## amorphous germanium-arsenic-selenium (32 at.% Ge, 29 at.% As and 39 at.% Se)
r²SCAN+rVV10 results
remark: a learned potential made the glass
isochoric specific heat capacity from harmonic phonons at 100 K: 0.220 J/(g K)
isochoric specific heat capacity from harmonic phonons at 150 K: 0.268 J/(g K)
isochoric specific heat capacity from harmonic phonons at 200 K: 0.291 J/(g K)
isochoric specific heat capacity from harmonic phonons at 250 K: 0.304 J/(g K)
isochoric specific heat capacity from harmonic phonons at 300 K: 0.311 J/(g K)
isochoric specific heat capacity from harmonic phonons at 400 K: 0.319 J/(g K)

## amorphous (Zr0.9Ti0.1)O2
r²SCAN+rVV10 results
remark: a learned potential made the glass
isochoric specific heat capacity from harmonic phonons at 100 K: 0.176 J/(g K)
isochoric specific heat capacity from harmonic phonons at 150 K: 0.284 J/(g K)
isochoric specific heat capacity from harmonic phonons at 200 K: 0.368 J/(g K)
isochoric specific heat capacity from harmonic phonons at 250 K: 0.430 J/(g K)
isochoric specific heat capacity from harmonic phonons at 300 K: 0.474 J/(g K)
isochoric specific heat capacity from harmonic phonons at 400 K: 0.531 J/(g K)